According to HSE06 + spin-orbit coupling, positive charge carriers (holes) in trigonal Ge2Sb2Te5 has an absolute Seebeck coefficient S(T = 900 K) at doping level N = 1e+19 cm⁻³ of 258 μV K⁻¹ and an absolute Seebeck coefficient S(T = 900 K) at doping level N = 1e+20 cm⁻³ of 228 μV K⁻¹.
According to r²SCAN + spin-orbit coupling, free carriers (electrons) in Pr2O2S (#164) has an absolute Seebeck coefficient S(T = 900 K) at doping level N = 1e+18 cm⁻³ of -648 μV K⁻¹, an absolute Seebeck coefficient S(T = 900 K) at doping level N = 1e+19 cm⁻³ of -450 μV K⁻¹, an absolute Seebeck coefficient S(T = 900 K) at doping level N = 1e+20 cm⁻³ of -257 μV K⁻¹ and an absolute Seebeck coefficient S(T = 900 K) at doping level N = 1e+21 cm⁻³ of -101 μV K⁻¹.